Calculated properties

formula	space group	theory	remark	result
WN(10-10) [P-6m2]/Cu2CdGeTe4(001) [I-42m] Schottky contact	-	r2SCAN+rVV10 with HSE06 band edges	this method failed a lab check: a barrier's change between two metals on one substrate	electron barrier 0.46 eV; hole barrier 0.06 eV
RuLa2C4	Ibam	r²SCAN	-	plasma frequency 1.74 eV; rms Fermi velocity 3.48 ×10⁵ m/s; resistivity times mean free path 60.8 ×10⁻¹⁶ Ω m²; lowest plasma frequency 1.06 eV; highest plasma frequency 2.54 eV; resistivity times mean free path along best axis 31.6 ×10⁻¹⁶ Ω m²
Ca3GeAs4	Pnma	r2SCAN+rVV10	-	field gradient Vzz (Ge) -2.81 ×10²¹ V/m²; field gradient's asymmetry (Ge) 0.71; quadrupole coupling size (Ge) 13.3 MHz; highest NQR line (Ge) 2.13 MHz
MgSc2Y	Immm	r²SCAN	-	net magnetic moment 0.00 μB/atom
GaNbRh2	I4/mmm	r²SCAN	-	plasma frequency 3.23 eV; rms Fermi velocity 4.10 ×10⁵ m/s; resistivity times mean free path 22.6 ×10⁻¹⁶ Ω m²; lowest plasma frequency 2.24 eV; highest plasma frequency 4.60 eV; resistivity times mean free path along best axis 13.1 ×10⁻¹⁶ Ω m²
InIrRuZr	I-4m2	HSE	-	computed band gap 0.00 eV
Zr6VTe2	P-62m	r²SCAN	With all its spins parallel, the crystal lies 47 meV per spin above this order in r2SCAN, which is far less than in the model. So its spins don't follow the model, and none of these values can be relied on	mean spins with what they induce (V) 1.61 μB
CsI2	C2/m	r2SCAN+rVV10	-	distance to the next valence band 0.39 eV